{"formula": "beta-V2O5", "case": "Mg(i)", "xc": "the study of a defect in HSE06 (on r2SCAN+rVV10's structures)", "deepest defect transition level measured from the nearer of the VBM and CBM (HSE06) [eV]": 0.60}